First-principles data

crystal & symmetry & functional & result \\
\hline
TbGa & Cmcm & r2SCAN & compression modulus 72 GPa \\
Sc$_{2}$RhAl$_{8}$ & P4/mmm & r2SCAN & lightness in the CIE L*a*b* color space 80; color coordinate a* 0.00; b* (CIELAB color) -2; C*$_{ab}$ 2 \\
Cs$_{2}$PaNp$_{2}$S$_{6}$ & C2/m & HSE06 & theoretical band gap E$_{g}$ 1.91 eV \\
Mg$_{4}$Pt$_{3}$Au & P4/mmm & r2SCAN & interband contribution to ε$_{2}$ at 3 eV 7.7; interband contribution to ε$_{2}$ at 5 eV 4.1 \\